alpha-gadolinium metaborate / r2SCAN shifted to the HSE06 gap / RI at 589 nm (14° from the c axis): 1.66 / index of refraction at 50° to the a-axis for a wavelength of 589 nm: 1.71 / real part of the refractive index for E ∥ b at 589 nm: 1.72
α-NaFeO2-type KBiSe2 / r2SCAN shifted to the HSE06 gap + SOC / n(E ⊥ c) at 589 nm: 3.92 / c-axis refractive index at 589 nm: 3.26
Ca4AsSe2Cl [#139] / r2SCAN+rVV10 shifted to the HSE06 gap / n(E ⊥ c) at 589 nm: 2.50 / c-axis refractive index at 589 nm: 2.64
Na2Ni2NpS4 [#12] / r2SCAN shifted to the HSE06 gap / n (λ = 589 nm, E nearly ⊥ ab): 2.61 / n (λ = 589 nm, E at 28° to b): 3.78 / index of refraction at 27° to the a-axis for a wavelength of 589 nm: 4.89
CaGa2I8 [#12] / r2SCAN+rVV10 shifted to the HSE06 gap / real part of the refractive index for E ∥ b at 589 nm: 2.05 / RI at 589 nm (4° from the c axis): 2.09 / refractive index at 589 nm for light polarized almost perpendicular to the bc plane: 2.11
Cs2GdTmS4 [#164] / r2SCAN+rVV10 shifted to the HSE06 gap / n(E ⊥ c) at 589 nm: 2.32 / c-axis refractive index at 589 nm: 2.25
NaSmP2S6 [P21/c] / r2SCAN shifted to the HSE06 gap / real part of the refractive index for E ∥ b at 589 nm: 2.41 / index of refraction at 9° to the a-axis for a wavelength of 589 nm: 2.42 / n (λ = 589 nm, E nearly ⊥ ab): 2.52
CA6 [#186] / r2SCAN shifted to the HSE06 gap / n(E ⊥ c) at 589 nm: 1.73 / c-axis refractive index at 589 nm: 1.72; vs experiment: CaAl12O19 (P63/mmc): refractive index 1.752 (single crystal, at 589 nm, along c); CaAl12O19 (hexagonal, P63/mmc): refractive index 1.757 (at 589 nm, in the basal plane, very little SiO2, TiO2 and Fe2O3 impurity)
ordered Hg0.25Cd0.75Cl2 [#166] / r2SCAN+rVV10 shifted to the HSE06 gap / n(E ⊥ c) at 589 nm: 1.94 / c-axis refractive index at 589 nm: 1.90
MgAlTiS4 [#74] / r2SCAN shifted to the HSE06 gap / refractive index along the a axis at 589 nm: 2.69 / real part of the refractive index for E ∥ b at 589 nm: 2.52 / c-axis refractive index at 589 nm: 2.67
C13H14MnNO3 [#5] / r2SCAN+rVV10 shifted to the HSE06 gap / real part of the refractive index for E ∥ b at 589 nm: 1.77 / index of refraction at 8° to the a-axis for a wavelength of 589 nm: 1.77 / n (λ = 589 nm, E nearly ⊥ ab): 1.86
C30H24Cl6N4O8Zn2 [P-1] / r2SCAN+rVV10 shifted to the HSE06 gap / RI at 589 nm (29° from the c axis): 1.64 / index of refraction at 43° to the a-axis for a wavelength of 589 nm: 1.87 / n (λ = 589 nm, E at 24° to b): 2.02
AgCoCl3 [C2/c] / r2SCAN+U+rVV10 shifted to the HSE06 gap / RI at 589 nm (17° from the c axis): 1.90 / real part of the refractive index for E ∥ b at 589 nm: 1.91 / index of refraction at 30° to the a-axis for a wavelength of 589 nm: 1.94
Cs3BiU2S9 [P-3m1] / r2SCAN shifted to the HSE06 gap + SOC / n(E ⊥ c) at 589 nm: 3.07 / c-axis refractive index at 589 nm: 3.38
Li2AuPS4 [I-4] / r2SCAN shifted to the HSE06 gap / n(E ⊥ c) at 589 nm: 2.42 / c-axis refractive index at 589 nm: 2.55
Bi14O20(SO4) [#8] / r2SCAN shifted to the HSE06 gap / n (λ = 589 nm, E nearly ⊥ ab): 2.31 / index of refraction at 3° to the a-axis for a wavelength of 589 nm: 2.31 / real part of the refractive index for E ∥ b at 589 nm: 2.33